Simulation summary

1. La6MoO12 [R-3], molybdenum-on-lanthanum antisite defect: r2SCAN with HSE06 band edges (remark: further charges may be stable) (3+/2+) CTL above the VBM 2.85 eV, (3+/2+) CTL below the CBM 0.88 eV, (2+/+) CTL above the VBM 3.03 eV, (2+/+) CTL below the CBM 0.69 eV